compound  space group  system  functional  remark  mean electron effective mass [electron masses]
ZnBa3P2O  P4/mmm  pressure: 3 GPa  HLE17  doubtful  0.74